Calculated properties

r2SCAN+rVV10 gives C12H8Ca2O6 (010) (P21/c) (outermost layer H, subsurface HO2) a filled surface states above valence top of 0.14 eV and a tensile surface stress averaged over directions of 0.3 N/m.